DFT results

crystal & symmetry & theory & result \\
\hline
Pt5AgSi & #123 & SG4 & unit cell volume 107.1 Å³; number of atoms in the cell 7 \\
BeCrO4 & #82 & r2SCAN & unit cell volume 178.2 Å³; number of atoms in the cell 12; volume per atom 14.85 Å³ \\